1. Ag2CuAsS4 (I-4), conduction electrons: HSE06+SOC maximum PF/τ at 300 K with a Seebeck coefficient of at least 100 μV/K in magnitude 1.6 ×10¹⁰ W/(m K² s), maximum PF/τ at 600 K with a Seebeck coefficient of at least 100 μV/K in magnitude 16 ×10¹⁰ W/(m K² s)